Calculated properties

- CaLaS2 [P4/mmm]: DFT-r2SCAN entropy at 298.15 K 123.04 J/(mol K)
- aluminum diboride (AlB2) [P6/mmm]: DFT-PBEsol entropy at 298.15 K 35.85 J/(mol K) [experimental value: standard entropy = 34.73 J/(mol K) (298.15 K)]
- B2AsBi [P-4m2]: DFT-r2SCAN entropy at 298.15 K 83.88 J/(mol K)
- AuPd [P-6m2]: DFT-r2SCAN entropy at 298.15 K 85.72 J/(mol K)
- B2AsSb [P-4m2]: PET-OMAD-S (machine-learned potential) entropy at 298.15 K 77.72 J/(mol K)
- Ba2CaTe3 [P-3m1]: DFT-r2SCAN entropy at 298.15 K 282.90 J/(mol K)
- tetragonal PdO [P42/mmc]: PET-OMAD-S (machine-learned potential) entropy at 298.15 K 41.54 J/(mol K) [experimental value: standard entropy = 38.94 J/(mol K) (298 K)]
- Ga2BSb3 [P3m1]: DFT-PBEsol entropy at 298.15 K 200.28 J/(mol K)